{"formula": "monoclinic Ti3La2Rb2O10", "sg": "P21/c, monoclinic", "xc": "r2SCAN meta-GGA", "unit cell volume [Å³]": 464.8, "number of formula units Z": 2, "volume per atom [Å³]": 13.67}
{"formula": "hexagonal SnNaP", "sg": "P63mc, hexagonal", "xc": "PET-OMAD-S (machine-learned potential)", "unit cell volume (Z = 2) [Å³]": 150.0, "volume per atom [Å³]": 25.00}
{"formula": "orthorhombic Y5Sr", "sg": "Amm2, orthorhombic", "xc": "r2SCAN meta-GGA", "unit cell volume (Z = 2) [Å³]": 432.6, "volume per atom [Å³]": 36.05}
{"formula": "tetragonal BiNdTe", "sg": "P4/nmm, tetragonal", "xc": "PET-OMat-S (machine-learned potential)", "unit cell volume [Å³]": 191.8, "number of formula units Z": 2}
{"formula": "monoclinic Mo2TiSi3Ge3", "sg": "C2, monoclinic", "xc": "HSE06 hybrid DFT", "unit cell volume [Å³]": 255.9, "number of formula units Z": 2}
{"formula": "triclinic Sn6S42P12", "sg": "P1, triclinic", "xc": "r²SCAN+rVV10", "unit cell volume [Å³]": 1384, "number of formula units Z": 1}
{"formula": "tetragonal NiBaSi", "sg": "P4/nmm, tetragonal", "xc": "DFT (PBEsol)", "unit cell volume [Å³]": 154.6, "number of atoms in the cell": 6}
{"formula": "orthorhombic PtCuSb", "sg": "Cmce, orthorhombic", "xc": "r2SCAN meta-GGA", "unit cell volume [Å³]": 422.4, "number of formula units Z": 8}
{"formula": "monoclinic BeNaP", "sg": "C2/m, monoclinic", "xc": "HSE06 hybrid DFT", "unit cell volume [Å³]": 223.2, "number of formula units Z": 4}
{"formula": "cubic Mn2KF6", "sg": "Fm-3m, cubic", "xc": "r²SCAN+U", "unit cell volume (36 atoms) [Å³]": 519.5}
{"formula": "monoclinic BiS2", "sg": "C2/m, monoclinic", "xc": "r²SCAN+D3(BJ)", "unit cell volume [Å³]": 575.5, "number of atoms in the cell": 24}
{"formula": "rock-salt InN", "xc": "GFN1-xTB (tight binding)", "unit cell volume (Z = 4) [Å³]": 114.7, "volume per atom [Å³]": 14.34}